Simulation summary

MgGeN2 (I-42d, no. 122), temperature: 300, mass of: Ge, mass: 28.1 | Boltzmann equation in r2SCAN+rVV10, with Ge's mass set to 28.1 | off-diagonal share of the phonon thermal conductivity at 300 K from r2SCAN Boltzmann transport with one atomic species assigned a different mass 0.48 % | Γ_4ph/Γ_total of heat-carrying phonons at 300 K (r2SCAN, BTE, mass of one element changed) 2.2 % | phonon mean free path at 50% cumulative lattice thermal conductivity at 300 K (BTE, r2SCAN, one element's mass changed) 141.5 nm | κL along a at 300 K (BTE, r2SCAN, one element's mass modified) 86.45 W m⁻¹ K⁻¹ | phonon thermal conductivity along the b axis at T = 300 K from r²SCAN Boltzmann transport calculations with the mass of one atomic species modified 86.45 W m⁻¹ K⁻¹ | c-axis lattice thermal conductivity at 300 K from the Boltzmann transport equation in r2SCAN with the atomic mass of one element altered 89.25 W m⁻¹ K⁻¹
CdIn2Se4 (I-42m, no. 121), temperature: 300, mass of: In, mass: 69.7 | Boltzmann equation in r2SCAN+rVV10, with In's mass set to 69.7 | off-diagonal share of the phonon thermal conductivity at 300 K from r2SCAN Boltzmann transport with one atomic species assigned a different mass 2.09 % | Γ_4ph/Γ_total of heat-carrying phonons at 300 K (r2SCAN, BTE, mass of one element changed) 12.1 % | phonon mean free path at 50% cumulative lattice thermal conductivity at 300 K (BTE, r2SCAN, one element's mass changed) 46.4 nm | κL along a at 300 K (BTE, r2SCAN, one element's mass modified) 4.80 W m⁻¹ K⁻¹ | phonon thermal conductivity along the b axis at T = 300 K from r²SCAN Boltzmann transport calculations with the mass of one atomic species modified 4.80 W m⁻¹ K⁻¹ | c-axis lattice thermal conductivity at 300 K from the Boltzmann transport equation in r2SCAN with the atomic mass of one element altered 3.29 W m⁻¹ K⁻¹
orthorhombic PdS2 (Pbca, no. 61), temperature: 300, mass of: S, mass: 79.0 | Boltzmann equation in r2SCAN+rVV10, with S's mass set to 79 | off-diagonal share of the phonon thermal conductivity at 300 K from r2SCAN Boltzmann transport with one atomic species assigned a different mass 0.52 % | Γ_4ph/Γ_total of heat-carrying phonons at 300 K (r2SCAN, BTE, mass of one element changed) 8.2 % | phonon mean free path at 50% cumulative lattice thermal conductivity at 300 K (BTE, r2SCAN, one element's mass changed) 58.7 nm | κL along a at 300 K (BTE, r2SCAN, one element's mass modified) 21.29 W m⁻¹ K⁻¹ | phonon thermal conductivity along the b axis at T = 300 K from r²SCAN Boltzmann transport calculations with the mass of one atomic species modified 26.09 W m⁻¹ K⁻¹ | c-axis lattice thermal conductivity at 300 K from the Boltzmann transport equation in r2SCAN with the atomic mass of one element altered 1.70 W m⁻¹ K⁻¹
spinel ZnAl2Se4, temperature: 300, mass of: Se, mass: 32.1 | Boltzmann equation in r2SCAN, with Se's mass set to 32.1 | off-diagonal share of the phonon thermal conductivity at 300 K from r2SCAN Boltzmann transport with one atomic species assigned a different mass 5.91 % | Γ_4ph/Γ_total of heat-carrying phonons at 300 K (r2SCAN, BTE, mass of one element changed) 4.6 % | phonon mean free path at 50% cumulative lattice thermal conductivity at 300 K (BTE, r2SCAN, one element's mass changed) 106.7 nm | κL along a at 300 K (BTE, r2SCAN, one element's mass modified) 8.43 W m⁻¹ K⁻¹ | phonon thermal conductivity along the b axis at T = 300 K from r²SCAN Boltzmann transport calculations with the mass of one atomic species modified 8.43 W m⁻¹ K⁻¹ | c-axis lattice thermal conductivity at 300 K from the Boltzmann transport equation in r2SCAN with the atomic mass of one element altered 8.43 W m⁻¹ K⁻¹
chalcopyrite AgGaTe2, temperature: 300, mass of: Ag, mass: 35.0 | Boltzmann equation in r2SCAN+rVV10, with Ag's mass set to 35 | off-diagonal share of the phonon thermal conductivity at 300 K from r2SCAN Boltzmann transport with one atomic species assigned a different mass 3.37 % | Γ_4ph/Γ_total of heat-carrying phonons at 300 K (r2SCAN, BTE, mass of one element changed) 32.9 % | phonon mean free path at 50% cumulative lattice thermal conductivity at 300 K (BTE, r2SCAN, one element's mass changed) 36.6 nm | κL along a at 300 K (BTE, r2SCAN, one element's mass modified) 2.70 W m⁻¹ K⁻¹ | phonon thermal conductivity along the b axis at T = 300 K from r²SCAN Boltzmann transport calculations with the mass of one atomic species modified 2.70 W m⁻¹ K⁻¹ | c-axis lattice thermal conductivity at 300 K from the Boltzmann transport equation in r2SCAN with the atomic mass of one element altered 2.61 W m⁻¹ K⁻¹